Compound	Space group	Method	Result
Rb$_2$BrCl	P4/mmm	DFT-PBE	unit cell volume 162.0 Å³; number of formula units Z 1
Cr$_6$ZnSi	P4/mmm	PET-OMat-S (machine-learned potential)	cell volume (8 atoms) 98.70 Å³
La2Al3Pb	Pmm2	DFT (LDA)	cell volume V 150.6 Å³; number of atoms in the cell 6
V$_2$CP MAX phase	P6$_3$/mmc	DFT-PBEsol	unit cell volume (8 atoms) 86.24 Å³; volume per atom 10.78 Å³
almandine (Fe$_3$Al$_2$Si$_3$O$_{12}$)	-	DFT (LDA)	unit cell volume 1464 Å³; number of atoms in the cell 160; volume per atom 9.150 Å³
Ru2ZrAl	Fm-3m	DFT-r2SCAN	unit cell volume (16 atoms) 244.8 Å³; volume per atom 15.30 Å³
Co4GaBi	P-6m2	SevenNet-0 (machine-learned potential)	cell volume V (6 atoms) 82.35 Å³; volume per atom 13.72 Å³
TiP-type HfAs	-	DFT-r2SCAN	volume of the conventional unit cell 158.1 Å³; number of atoms in the cell 8
Ba$_7$O$_4$I$_6$	C2/m	r²SCAN+rVV10	cell volume (34 atoms) 1161 Å³
ZrNbCAs	P-3m1	DFT-PBEsol	cell volume V (8 atoms) 119.4 Å³
Na2PdCl4	P4/m	DFT-PBEsol	cell volume (7 atoms) 166.1 Å³
Ca$_3$BeGe$_6$	Pm	HISS	unit-cell volume (Z = 1) 225.0 Å³
Li$_{18}$SbAs$_5$	P$\bar{6}$2m	DFT-PBEsol	volume of the conventional unit cell 397.4 Å³; number of atoms in the cell 24
Ba$_2$PbO$_4$	Pbam	r²SCAN+D3(BJ)	cell volume 248.0 Å³; number of atoms in the cell 14
PtRhO2N	P21/c	DFT-r2SCAN	cell volume (Z = 4) 207.6 Å³; volume per atom 10.38 Å³
Ti$_4$NbC$_3$N$_2$	R$\bar{3}$m	DFT-r2SCAN	conventional cell volume (hexagonal axes, 30 atoms) 303.3 Å³
Ta$_5$Bi	Cmmm	PET-MAD-S 1.6 (machine-learned potential)	unit cell volume (12 atoms) 226.1 Å³
LaAuAs	P63/mmc	DFT-PBEsol	volume of the unit cell 138.5 Å³; number of formula units Z 2
LaY$_2$Co$_4$In$_2$	C2/m	SevenNet-l3i5 (machine-learned potential)	volume of the conventional unit cell 366.0 Å³; number of formula units Z 2
CaLiSb	I4/mmm	WC	volume of the unit cell 308.8 Å³; number of formula units Z 4; volume per atom 25.74 Å³
Pd$_5$Si	Cmmm	DFT-r2SCAN	unit cell volume 177.2 Å³; number of atoms in the cell 12
fergusonite YNbO4	C2/c	DFT-r2SCAN	conventional cell volume (Z = 4) 295.4 Å³; volume per atom 12.31 Å³
Hf$_2$Rh	I4/mcm	DFT-PBEsol	unit cell volume (12 atoms) 225.6 Å³
Sc$_2$Bi	I4/mmm	DFT-r2SCAN	conventional cell volume 298.2 Å³; number of atoms in the cell 12